Ca8Pd2Sn in C2/m | r²SCAN | per-atom electron population of the occupied Pd(4d) states 9.7 | centre of gravity of the occupied Pd 4d states with respect to the Fermi energy -3.05 eV | per-atom electron population of the occupied Sn(5s) states 1.8 | centre of gravity of the occupied Sn 5s states with respect to the Fermi energy -7.09 eV | per-atom electron population of the occupied Sn(5p) states 4.4 | centre of gravity of the occupied Sn 5p states with respect to the Fermi energy -1.69 eV
B₂₀InNi₂₁ in Pm-3m | r²SCAN | per-atom electron population of the occupied B(2p) states 2.8 | centre of gravity of the occupied B 2p states with respect to the Fermi energy -6.01 eV
CGe₃Ta₅ in P6₃/mcm | r²SCAN | per-atom electron population of the occupied Ta(5d) states 4.1 | centre of gravity of the occupied Ta 5d states with respect to the Fermi energy -3.26 eV | per-atom electron population of the occupied Ge(4s) states 1.3 | centre of gravity of the occupied Ge 4s states with respect to the Fermi energy -10.10 eV | per-atom electron population of the occupied Ge(4p) states 2.9 | centre of gravity of the occupied Ge 4p states with respect to the Fermi energy -4.29 eV
Cl₃Ge₂I in C2/m | r²SCAN+rVV10 | per-atom electron population of the occupied Ge(4s) states 1.9 | germanium 4s band centre (filled states only, valence band top at zero) -5.94 eV | per-atom electron population of the occupied Ge(4p) states 1.6 | per-atom electron population of the occupied I(5p) states 5.1 | iodine 5p band centre (filled states only, valence band top at zero) -1.73 eV | per-atom electron population of the occupied Cl(3p) states 5.3
Cu2CdGeTe4 in I-42m | r²SCAN+rVV10 | per-atom electron population of the occupied Cu(3d) states 9.8 | copper 3d band centre (filled states only, valence band top at zero) -2.45 eV | per-atom electron population of the occupied Cd(4d) states 10 | cadmium 4d band centre (filled states only, valence band top at zero) -9.11 eV | per-atom electron population of the occupied Ge(4s) states 1.5 | germanium 4s band centre (filled states only, valence band top at zero) -9.72 eV
PtS₂Te₃Y₆ in C2/m | r²SCAN+rVV10 | per-atom electron population of the occupied Te(5p) states 4.6 | centre of gravity of the occupied Te 5p states with respect to the Fermi energy -4.07 eV | per-atom electron population of the occupied S(3p) states 4.7 | centre of gravity of the occupied S 3p states with respect to the Fermi energy -5.18 eV
Ir₄Sc₃Ti in P4/mmm | r²SCAN | per-atom electron population of the occupied Sc(3d) states 1.9 | centre of gravity of the occupied Sc 3d states with respect to the Fermi energy -2.93 eV | per-atom electron population of the occupied Ti(3d) states 2.8 | centre of gravity of the occupied Ti 3d states with respect to the Fermi energy -3.43 eV | per-atom electron population of the occupied Ir(5d) states 8.1 | centre of gravity of the occupied Ir 5d states with respect to the Fermi energy -3.22 eV
Ir₄Ni in I4/m | r²SCAN | per-atom electron population of the occupied Ni(3d) states 8.7 | centre of gravity of the occupied Ni 3d states with respect to the Fermi energy -2.24 eV | per-atom electron population of the occupied Ir(5d) states 7.9 | centre of gravity of the occupied Ir 5d states with respect to the Fermi energy -3.86 eV
BiCa₄In in P4/mmm | r²SCAN | per-atom electron population of the occupied In(5s) states 1.6 | centre of gravity of the occupied In 5s states with respect to the Fermi energy -5.14 eV | per-atom electron population of the occupied In(5p) states 4.2 | centre of gravity of the occupied In 5p states with respect to the Fermi energy -0.76 eV | per-atom electron population of the occupied Bi(6s) states 1.8 | centre of gravity of the occupied Bi 6s states with respect to the Fermi energy -10.97 eV
Ba₃O₆PtZn in R-3c | r²SCAN | per-atom electron population of the occupied O(2p) states 5.2 | oxygen 2p band centre (filled states only, valence band top at zero) -2.54 eV
Co₂GaHf₂ in Immm | r²SCAN | per-atom electron population of the occupied Hf(5d) states 3.1 | centre of gravity of the occupied Hf 5d states with respect to the Fermi energy -2.47 eV | per-atom electron population of the occupied Co(3d) states 7.8 | centre of gravity of the occupied Co 3d states with respect to the Fermi energy -2.33 eV | per-atom electron population of the occupied Ga(4s) states 1.2 | centre of gravity of the occupied Ga 4s states with respect to the Fermi energy -7.44 eV
VRh6Ge in P4/mmm | r²SCAN | per-atom electron population of the occupied Ge(4p) states 2.7 | centre of gravity of the occupied Ge 4p states with respect to the Fermi energy -4.72 eV